Calculated properties

Task: estimate the DFT-r2SCAN result for Mg2PbN (space group P63/mmc).
Answer: conventional cell volume (8 atoms) 140.0 Å³ and volume per atom 17.50 Å³

Q: What does PET-OMAD-S (machine-learned potential) give for hexagonal LaPdP (space group P-6m2)?
A: The conventional cell volume (3 atoms) is 61.38 Å³.

Task: estimate the DFT-PBEsol result for monoclinic InAg7Se4 (space group C2/m).
Answer: conventional cell volume (Z = 2) 544.2 Å³

Q: What does sX-LDA give for Li2RaTiSe4 (space group I-42m)?
A: The conventional cell volume (16 atoms) is 407.3 Å³ and the volume per atom is 25.45 Å³.

Task: estimate the r2SCAN+SOC result for tetragonal Au2In3Ag (space group P-4m2).
Answer: conventional cell volume (Z = 1) 136.0 Å³

Task: estimate the DFT (LDA) result for orthorhombic Ba3CaS4 (space group Cmmm).
Answer: conventional cell volume 457.4 Å³ and number of formula units Z 2

Q: What does DFT-PBEsol give for trigonal Ba3HfZr2O9 (space group P-3m1)?
A: The conventional cell volume is 218.0 Å³ and the number of atoms in the cell is 15.

Task: estimate the DFT-PBEsol result for tetragonal AgCdPO4 (space group I-4).
Answer: conventional cell volume (14 atoms) 218.2 Å³ and volume per atom 15.59 Å³

Task: estimate the DFT-r2SCAN result for monoclinic HgBeZn2S2Se2 (space group P2).
Answer: conventional cell volume 168.8 Å³ and number of atoms in the cell 8

Q: What does DFT-r2SCAN give for tetragonal BaCrS2 (space group P4/nmm)?
A: The conventional cell volume (8 atoms) is 195.0 Å³.

Q: What does DFT-r2SCAN give for hexagonal Y6MnAl2 (space group P-62m)?
A: The conventional cell volume (Z = 1) is 248.8 Å³.

Task: estimate the DFT-PBE result for orthorhombic Ta2NbVSi4 (space group Pmmm).
Answer: conventional cell volume 121.7 Å³ and number of formula units Z 1

Q: What does optB86b-vdW give for monoclinic MoF5 (space group C2/m)?
A: The conventional cell volume (Z = 8) is 685.9 Å³ and the volume per atom is 14.29 Å³.

Q: What does MACE-MPA-0 (machine-learned potential) give for trigonal TaNbC2 (space group P-3m1)?
A: The conventional cell volume is 105.2 Å³, the number of formula units Z is 2 and the volume per atom is 13.15 Å³.

Q: What does DFT-r2SCAN give for Ca2Ir2Al3 (space group C2/m)?
A: The conventional cell volume is 278.7 Å³ and the number of formula units Z is 2.

Task: estimate the rSCAN result for cubic MnZn (space group Pm-3m) (remark: doubtful).
Answer: conventional cell volume 28.56 Å³ and number of atoms in the cell 2

Task: estimate the PET-OMAD-S (machine-learned potential) result for rhombohedral LaLuAsBi (space group R3m).
Answer: conventional cell volume (hexagonal axes, 12 atoms) 347.8 Å³

Task: estimate the rigid-ion Morse (force field) result for delafossite CuScO2 (space group R-3m).
Answer: conventional cell volume (hexagonal axes, Z = 3) 152.7 Å³ and volume per atom 12.72 Å³

Task: estimate the DFT-r2SCAN result for tetragonal CuAlSe2 (space group P42/m).
Answer: conventional cell volume (Z = 2) 211.1 Å³ and volume per atom 26.38 Å³

Q: What does r2SCAN-L give for tetragonal Pd3CuIn2 (space group P4/mmm)?
A: The conventional cell volume (6 atoms) is 98.40 Å³.

Task: estimate the MEAM (force field) result for Co2Cu (space group P-3m1).
Answer: conventional cell volume 34.17 Å³, number of atoms in the cell 3 and volume per atom 11.39 Å³

Q: What does revPBE+D3 give for ferroelectric LiTaO3 (space group R3c)?
A: The conventional cell volume (hexagonal axes, 30 atoms) is 315.6 Å³ and the volume per atom is 10.52 Å³.

Task: estimate the r2SCAN+D3(BJ)-ATM result for C6H9NO4S (space group P21/c).
Answer: conventional cell volume (Z = 4) 801.4 Å³

Q: What does rev-vdW-DF2 give for orthorhombic CrNbSe4 (space group Pmn21)?
A: The conventional cell volume is 256.6 Å³ and the number of formula units Z is 2.

Task: estimate the PET-OMAD-S (machine-learned potential) result for rhombohedral Pb4SnSeTe4 (space group R3m).
Answer: conventional cell volume (hexagonal axes, Z = 3) 957.2 Å³

Task: estimate the DFT-r2SCAN result for monoclinic WAu3Ni (space group C2/c).
Answer: conventional cell volume (20 atoms) 314.9 Å³ and volume per atom 15.75 Å³

Q: What does r2SCAN+rVV10 give for monoclinic Ti6TeS (space group Pm)?
A: The conventional cell volume (24 atoms) is 399.0 Å³.

Q: What does vdW-DF2 give for Ruddlesden-Popper Ba2ZrO4 (space group I4/mmm)?
A: The conventional cell volume (Z = 2) is 252.5 Å³ and the volume per atom is 18.04 Å³.

Q: What does DFT-r2SCAN give for AlB2-type HfB2 (space group P6/mmm)?
A: The conventional cell volume is 29.67 Å³ and the number of formula units Z is 1.

Task: estimate the DFT-PBEsol result for cubic CdHg3O4 (space group Pm-3m).
Answer: conventional cell volume 110.7 Å³ and number of formula units Z 1

Task: estimate the DFT-r2SCAN result for NaEu2Cl6 (space group P-3).
Answer: conventional cell volume (Z = 1) 212.8 Å³ and volume per atom 23.65 Å³

Q: What does MACE-MPA-0 (machine-learned potential) give for hexagonal KHgAs (space group P63/mmc)?
A: The conventional cell volume (6 atoms) is 188.7 Å³.